Computed values

Hf2N [P42/mnm] was studied in r2SCAN+rVV10, where its volume of the conventional unit cell (6 atoms) equals 91.44 Å³.

SrHOI [Pnma] was studied in HSE06 hybrid DFT, where its unit-cell volume (Z = 4) equals 362.0 Å³.

Within PET-OMAD-S+D3(BJ) (machine-learned potential), In5Al2NAs6 [Imm2] is found to have a unit cell volume (28 atoms) of 666.0 Å³ and a volume per atom of 23.79 Å³.

MgZnCuInS4 [I-4] was studied in r2SCAN-L, where its volume of the unit cell equals 338.4 Å³, its number of atoms in the cell equals 16 and its volume per atom equals 21.15 Å³.

Ga2MgTe4 [I-42m, No. 121] was studied in DFT (PBEsol), where its unit cell volume equals 436.1 Å³ and its number of atoms in the cell equals 14.

Within r2SCAN+rVV10, hexagonal Pd2Si is found to have a cell volume of 125.7 Å³ and a number of atoms in the cell of 9.

Within r2SCAN meta-GGA, Au2Ba2Ge [Immm, No. 71] is found to have a conventional cell volume (10 atoms) of 284.1 Å³.

AuAg2TlBr8 [P-1, No. 2] was studied in r2SCAN+rVV10, where its cell volume V (12 atoms) equals 353.9 Å³.

Within r2SCAN meta-GGA, Al2Zn2S5 [P21, No. 4] is found to have a unit cell volume of 373.9 Å³ and a number of atoms in the cell of 18.

Ni8Fe3 [C2/m, No. 12] was studied in r2SCAN meta-GGA, where its conventional cell volume (Z = 2) equals 239.1 Å³.

TiTaN2 [P3m1] was studied in DFT (PBEsol), where its cell volume equals 49.21 Å³, its number of atoms in the cell equals 4 and its volume per atom equals 12.30 Å³.

TaLuPb2O6 [C2/c, No. 15] was studied in r2SCAN meta-GGA, where its unit cell volume equals 566.4 Å³, its number of formula units Z equals 4 and its volume per atom equals 14.16 Å³.